First-principles data

Within r2SCAN+rVV10, Tl3Ce2CrSe6 [C2/m] is found to have a plasma frequency of 0.78 eV, an rms electron group velocity at E_F of 1.14 ×10⁵ m/s, a resistivity–mean free path product (ρλ) of 156 ×10⁻¹⁶ Ω m², a lowest Drude plasma frequency of 0.26 eV, a maximum Drude plasma frequency of 1.29 eV and a resistivity–mean free path product along the best axis of 64.6 ×10⁻¹⁶ Ω m².
AcMgZn2In [I-4m2] was studied in r2SCAN meta-GGA, where its plasma frequency equals 4.55 eV, its rms electron group velocity at E_F equals 6.40 ×10⁵ m/s, its resistivity–mean free path product (ρλ) equals 16.3 ×10⁻¹⁶ Ω m², its lowest Drude plasma frequency equals 4.52 eV, its maximum Drude plasma frequency equals 4.60 eV and its resistivity–mean free path product along the best axis equals 16.1 ×10⁻¹⁶ Ω m².